Calculated properties

| Formula | Space group | Method | Remark | Bulk over shear modulus | Longitudinal sound speed [km/s] | Transverse sound speed [km/s] | Mean sound speed [km/s] | Debye temperature [K] | Minimum lattice thermal conductivity [W/(m K)] |
|---|---|---|---|---|---|---|---|---|---|
| Pd2Pt5Cu | I4/mmm, tetragonal | DFT (r2SCAN) | metallic, and in good metals electrons carry most of the heat | 3.28 | 4.34 | 2.02 | 2.27 | 276 | 0.78 |